1. Sc2ZrTe4 [Cmmm]: DFT (PBEsol) unit-cell volume (14 atoms) 374.0 Å³, volume per atom 26.72 Å³
2. NiZn5As4 [P-42m]: r2SCAN meta-GGA cell volume V (Z = 1) 190.5 Å³
3. La3Zn2Sn2 [Immm]: TM volume of the conventional unit cell 386.8 Å³, number of atoms in the cell 14
4. Ti3S [R-3c]: vdW-DF2 unit cell volume (hexagonal axes, Z = 6) 435.0 Å³
5. Sr3ZnGaAsO4 [P4/nmm]: r2SCAN meta-GGA cell volume 323.6 Å³, number of formula units Z 2
6. GdY3Sc4O12 [Pm]: r2SCAN meta-GGA unit cell volume 246.3 Å³, number of atoms in the cell 20, volume per atom 12.31 Å³
7. SrCa3V12O32 [C2/m]: HSE06 hybrid DFT unit cell volume 1308 Å³, number of formula units Z 2
8. BaOs2P2 [I4/mmm]: r2SCAN meta-GGA cell volume (Z = 2) 201.6 Å³
9. Na2LiAlH6 [P21/c]: r2SCAN meta-GGA volume of the unit cell (Z = 2) 194.4 Å³
10. dilithium disulfide [P-62m]: PET-OMat-S (machine-learned potential) cell volume 201.5 Å³, number of atoms in the cell 12
11. BaCoC2O6 [R-3m]: MACE-MPA-0 (machine-learned potential) unit cell volume (hexagonal axes, 30 atoms) 384.8 Å³
12. SrGeBr6 [Fm-3m]: DFT (PBEsol) volume of the conventional unit cell 1310 Å³, number of atoms in the cell 32, volume per atom 40.94 Å³